Simulation summary

r2SCAN predicts that NiPt₂Sn₃Y₃ (No. 189) has an incompressibility of 112 GPa. r2SCAN gives CoGe₂IrV₂ (No. 6) a convex hull distance ΔE_hull of 26 meV/atom, an E_coh per atom of 5.27 eV/atom, a mass density of 9.21 g/cm³ and a ΔHf (incl. SOC) of -0.440 eV/atom. r2SCAN gives AsO₅Sb (No. 15) (at T = 600 K) a frequency below which phonons contribute 50% of κL of 63 cm⁻¹ and a frequency below which phonons contribute 90% of κL of 194 cm⁻¹. r2SCAN gives NiCuSn (P42/mmc) a plasma frequency ωp of 6.02 eV, an rms electron group velocity at EF of 7.55 ×10⁵ m/s, a ρ0 × λ of 10.6 ×10⁻¹⁶ Ω m², a minimum unscreened plasma frequency of 4.98 eV, a maximum plasma frequency of 6.48 eV and a product of bulk resistivity and mean free path (ρ0λ) along the optimal axis of 9.35 ×10⁻¹⁶ Ω m². r2SCAN gives CoMnNiSi (No. 216) a reflectance at 450 nm of 38 %, a reflectance at 550 nm of 47 %, a reflectance at 633 nm of 41 % and a reflectance at 650 nm of 39 %. r2SCAN predicts that CuPdTi₄ (No. 65) has a Cu quadrupolar coupling constant CQ (absolute value) of 19.8 MHz and a highest-frequency Cu NQR line of 9.90 MHz. PBEsol+DMFT gives Sr2CoGe (R3m) (+2% uniaxial strain along [0001]) a largest paramagnetic-state d-shell local moment at long times of 0.324 μ_B, a largest instantaneous d-shell moment m_inst of 1.420 μ_B and a quasiparticle mass renormalisation of 1.307. r2SCAN predicts that diffusion of boron-site scandium via boron vacancies in zinc blende boron nitride (q = -3) has an energy barrier for three-dimensional migration of 4.49 eV.